Compound	Symmetry	Functional	Result
AlCd2NaSSe3	Cm	r2SCAN0	cell volume V (Z = 2) 421.9 Å³
O4PtSn	Pnma	DFT (r2SCAN)	volume of the conventional unit cell (Z = 4) 313.4 Å³
tetragonal barium dioxide	-	PET-MAD-S 1.6 (machine-learned potential)	cell volume 98.88 Å³; number of atoms in the cell 6
crednerite CuMnO2	-	SCAN	unit-cell volume (Z = 2) 91.04 Å³
BiKMg	P4/nmm	LAK	cell volume 207.3 Å³; number of formula units Z 2
C4GeHfTi2	P3m1	BEEF-vdW	unit cell volume (8 atoms) 109.6 Å³
Al7Cu16Zr6	Fm-3m	DFT (r2SCAN)	cell volume V 1672 Å³; number of atoms in the cell 116
Al4Fe3	I4/mmm	DFT (r2SCAN)	volume of the unit cell 182.3 Å³; number of formula units Z 2; volume per atom 13.02 Å³
Li2SnGeS4	Cm	DFT-PBEsol	unit cell volume 326.6 Å³; number of atoms in the cell 16
NiB (nickel monoboride)	P63/mmc	MACE-MPA-0 (machine-learned potential)	cell volume (4 atoms) 33.50 Å³
AuCu2Li	P4/nmm	DFT (r2SCAN)	unit cell volume 107.3 Å³; number of atoms in the cell 8
CaGdZr3N5	R3m	DFT (r2SCAN)	conventional cell volume (hexagonal axes) 392.1 Å³; number of formula units Z 3
BeHgTe3Zn	Imm2	hybrid DFT (HSE06)	unit cell volume 342.9 Å³; number of formula units Z 2
ζ-Fe2N-type tungsten hemicarbide	-	PET-OMAD-S (machine-learned potential)	unit cell volume 148.0 Å³; number of formula units Z 4
O9Sc4Sr3	R-3	DFT-PBEsol	volume of the conventional unit cell (hexagonal axes) 646.4 Å³; number of atoms in the cell 48
Mo3Ti4	C2/m	DFT (r2SCAN)	cell volume 224.8 Å³; number of formula units Z 2